crystal & space group & method & remark & energy of formation [eV per atom] \\
\hline
triclinic IrTe2 & - & r2SCAN+rVV10 & - & -0.31 \\
SrIrF6·2H2O & P21/c & DFT-r2SCAN & - & -1.99 \\
Y4PtGa3 & Imm2 & OFR2 & doubtful: it includes the strain energy of another functional's geometry & -0.85 \\
CaNi6Ga6 & Immm & DFT-r2SCAN & - & -0.42 \\